DFT (PBE) gives H3 O9 P3 Sc2 (space group P63/m) a unit-cell volume of 493.1 Å³ and a number of formula units Z of 2.
DFT (r2SCAN) predicts that Co1 Ir1 Ni1 W1 (space group Ama2) (remark: doubtful) has a conventional cell volume of 204.2 Å³, a number of atoms in the cell of 16 and a volume per atom of 12.76 Å³.
DFT (r2SCAN) predicts that Bi2 Cd1 O5 (space group Pbca) has a unit cell volume (64 atoms) of 956.8 Å³.
DFT (r2SCAN) gives V5SiB2 (space group I4/mcm) a cell volume of 354.2 Å³, a number of atoms in the cell of 32 and a volume per atom of 11.07 Å³.
PET-OMat-S (machine-learned potential) predicts that Fe3 Ga1 (space group Cmcm) has a unit cell volume (Z = 4) of 194.7 Å³.
DFT-LDA gives Co1 In2 Sr1 (space group Cmcm) a unit cell volume of 342.7 Å³ and a number of atoms in the cell of 16.
DFT (r2SCAN) gives Cd1 Ge2 Li4 Se6 Te1 (space group Cc) a unit cell volume (Z = 4) of 1417 Å³.
hybrid DFT (HSE06) gives B3 Li1 N2 O2 (space group P21/m) a unit cell volume of 168.8 Å³, a number of atoms in the cell of 16 and a volume per atom of 10.55 Å³.
rVV10 gives NbF4 (space group I4/mmm) (remark: doubtful: it relaxed to a cell whose proportions differ from the given one's by over 8%) a cell volume V of 134.1 Å³, a number of atoms in the cell of 10 and a volume per atom of 13.41 Å³.
HISS gives Co2 Si1 Zn2 (space group P-3m1) a volume of the conventional unit cell (Z = 1) of 62.39 Å³.
DFT (r2SCAN) predicts that Ca3 Mo1 O5 (space group C2/m) has a unit cell volume (Z = 8) of 959.8 Å³ and a volume per atom of 13.33 Å³.
MS2 predicts that bcc Nb has a unit cell volume (2 atoms) of 35.55 Å³.
DFT (r2SCAN) predicts that Ba1 Fe2 Se4 (space group I4/m) (remark: not the ground state; doubtful) has a unit-cell volume (Z = 2) of 326.3 Å³.
r²SCAN+rVV10 predicts that Co1 Cu1 Se2 (space group R3m) has a unit cell volume (hexagonal axes, Z = 3) of 241.6 Å³ and a volume per atom of 20.13 Å³.
DFT (r2SCAN) predicts that Mg1 O5 Ta2 (space group C2) has a cell volume (Z = 8) of 718.7 Å³ and a volume per atom of 11.23 Å³.
MACE-MPA-0 (machine-learned potential) predicts that Ba6 S3 Se5 Zr1 (space group Fmm2) has a unit cell volume (Z = 4) of 2173 Å³.
DFT (r2SCAN) gives BaZrWN4 (space group P-1) a volume of the unit cell (Z = 2) of 230.4 Å³ and a volume per atom of 16.46 Å³.
r²SCAN+rVV10 predicts that Ni2AgAl3 (space group P4/mmm) has a volume of the conventional unit cell (6 atoms) of 78.50 Å³.
SOGGA predicts that Au1 Ca1 Mg3 (space group I4mm) has a unit cell volume (Z = 2) of 242.3 Å³.
DFT (r2SCAN) gives Au4 Br3 N3 (space group C2) a volume of the unit cell of 405.3 Å³ and a number of atoms in the cell of 20.
DFT-LDA gives Hg1 Te2 Zn1 (space group P3m1) a volume of the unit cell (4 atoms) of 122.1 Å³.
GFN1-xTB (tight binding) predicts that As1 Ga1 (space group P63/mmc) has a cell volume (4 atoms) of 79.19 Å³ and a volume per atom of 19.80 Å³.
MACE-MPA-0 (machine-learned potential) gives Cu2 Ni1 Pt1 (space group F-43m) a cell volume V of 205.6 Å³ and a number of atoms in the cell of 16.
hybrid DFT (HSE06) predicts that Zr2Au4Cd3 (space group C2/m) has a cell volume (Z = 2) of 349.4 Å³.